formula	functional	OH adsorption energy (HSE06) [eV]
zinc metasilicate ilmenite(0001) surface	the study of adsorption in HSE06 (starting from r2SCAN's structures)	2.35